Simulation summary

At the r2SCAN level, neptunium-237 Mössbauer spectra of In7 Np1 (Fm-3m, cubic) shows a Np isomer shift δ (vs. NpAl2) of 15 mm/s.

According to r2SCAN, neptunium-237 Mössbauer spectra of La2 Ni1 Np1 S5 (Cmc2_1, orthorhombic) has a Np isomer shift δ (vs. NpAl2) of 17 mm/s.

According to r2SCAN, neptunium-237 Mössbauer spectra of Mg3 N4 Np1 (I4/mmm, tetragonal) has a Np isomer shift δ (vs. NpAl2) of -54 mm/s.

At the r2SCAN level, neptunium-237 Mössbauer spectra of F8 Li1 Np2 (C2/m, monoclinic) shows a Np isomer shift δ (vs. NpAl2) of 15 mm/s.